1. triclinic ClMnO6Se2Sm (space group P-1, triclinic): r2SCAN+U mean electron effective mass 3.80 m_e
2. RbMnBr2F (space group P4/mmm): r2SCAN+U+rVV10 mean electron effective mass 0.38 m_e
3. tetragonal BaGaInS4 (space group P4/nbm, tetragonal): DFT-PBEsol mean electron effective mass 0.41 m_e
4. orthorhombic CdPbRb2 (space group Cmcm, orthorhombic): DFT-r2SCAN mean electron effective mass 0.54 m_e
5. monoclinic AgCd2Cu3Ge2S4Se4 (space group C2, monoclinic): DFT-r2SCAN mean electron effective mass 0.09 m_e
6. monoclinic Cs2LaSe4U (space group P2/m, monoclinic): r2SCAN+rVV10 mean electron effective mass 0.47 m_e
7. monoclinic Ca2O6RuSn (space group P21/c, monoclinic): DFT-r2SCAN mean electron effective mass 4.60 m_e
8. tetragonal CsNdS4 (space group P4/nbm, tetragonal): r2SCAN+rVV10 mean electron effective mass 0.59 m_e
9. K2MgC2O6 (space group R-3m): DFT-PBEsol mean electron effective mass 1.10 m_e
10. orthorhombic CsF7Tl2 (space group Cmmm, orthorhombic): DFT-r2SCAN mean electron effective mass 0.43 m_e
11. tetragonal CaNa2Sb2Sr (space group P-4m2, tetragonal), periodic 3/3 multilayer: DFT-PBEsol (remark: doubtful) mean electron effective mass 0.61 m_e
12. rhombohedral Al4As4B3P3 (space group R3m, rhombohedral): DFT-r2SCAN (remark: doubtful) mean electron effective mass 0.32 m_e
13. triclinic C12H12CdN12 (space group P-1, triclinic): r2SCAN+rVV10 mean electron effective mass 3.90 m_e
14. Hg3GeS2F6 (space group C2/m): DFT-r2SCAN mean electron effective mass 0.61 m_e
15. β-N4Sn3: DFT (LDA) mean electron effective mass 0.14 m_e
16. monoclinic C5H4MnN2O5 (space group P21, monoclinic): r2SCAN+rVV10 mean electron effective mass 7.30 m_e
17. LiHTe (space group P21/m): DFT-PBEsol mean electron effective mass 0.30 m_e
18. rhombohedral Al3BP4 (space group R3m, rhombohedral): DFT-r2SCAN (remark: doubtful) mean electron effective mass 0.22 m_e
19. orthorhombic CaN6 (space group Fddd, orthorhombic), under biaxial strain of -2.4% in the (100) plane: DFT-HSE06 mean electron effective mass 0.78 m_e
20. beta-CrK2O4: DFT-r2SCAN mean electron effective mass 9.40 m_e
21. tetragonal AtFSr (space group P4/nmm, tetragonal): r2SCAN+rVV10 mean electron effective mass 0.26 m_e
22. SrV10O15 (space group Cmce): r2SCAN+U mean electron effective mass 11.00 m_e
23. CdZn4S2Te3 (space group Cm): DFT-PBEsol mean electron effective mass 0.10 m_e
24. monoclinic Ca2HgI2O2 (space group C2/m, monoclinic): MS2 mean electron effective mass 0.43 m_e
25. mullite-type Al5BO9: DFT-r2SCAN mean electron effective mass 0.50 m_e
26. tetragonal Al3As2P (space group I-4m2, tetragonal): mBJ (remark: doubtful) mean electron effective mass 0.37 m_e
27. monoclinic CdClO2Sb (space group P21/m, monoclinic): DFT-r2SCAN mean electron effective mass 0.72 m_e
28. hexagonal As4Ca3P2Sr3 (space group P-62m, hexagonal): r2SCAN+rVV10 mean electron effective mass 0.25 m_e
29. monoclinic Cl8KRb2U (space group P2/m, monoclinic): r2SCAN+U mean electron effective mass 44.00 m_e
30. K2TaCl6 (space group Fm-3m): r2SCAN+rVV10 mean electron effective mass 1.80 m_e
31. trigonal HgMgS4Zn2 (space group P3m1, trigonal): DFT-PBEsol mean electron effective mass 0.15 m_e
32. rhombohedral PtS6SnTi (space group R3, rhombohedral): HLE16 (remark: doubtful) mean electron effective mass 1.96 m_e